First-principles data

We ran r2SCAN+rVV10 on a (10-10)-oriented rhombohedral Al4 Co1 Ir1 Rh2 surface (R-3m) (film thickness 4.8 Å) and found that its average DOS within approximately ±0.2 eV of the Fermi level is 0.466 states/eV per atom, its spin polarisation near the Fermi level is -20.31 % and its highest spin magnetic moment among all atomic sites is 1.762 Bohr magnetons.

We ran PBEsol on tetragonal Ga3 La2 Mg1 (P4/mmm) and found that its average DOS within approximately ±0.2 eV of the Fermi level is 0.657 states/eV per atom, its shear modulus (VRH average) is 28.94 GPa, its Young's modulus (Voigt–Reuss–Hill average) is 74.30 GPa, its c11 is 68.82 GPa, its c12 is 49.08 GPa and its c13 is 44.68 GPa.